First-principles data

1. Ti$_{2}$CrF$_{9}$ [C2, no. 5]: r²SCAN+U and HSE06 ε$_{∞}$ 2.28, lattice contribution to the static dielectric constant 3.53, n 1.51, linear birefringence 0.017, below-gap reflectance 0.041, clamped-ion polarisability 12.7 Å³ per formula unit
2. LaYAgSn [F-43m]: r2SCAN meta-GGA avg. spin mag. moment per Y (own + induced) 0.93 μB